Simulation summary

Formula & Case & Theory & Defect formation enthalpy with the Fermi energy at midgap [eV] \\
\hline
α-aluminum fluoride & H in an interstitial position (H$_{\mathrm{i}}$), in the growth that favours it most & r²SCAN with HSE06 band edges & 2.07 \\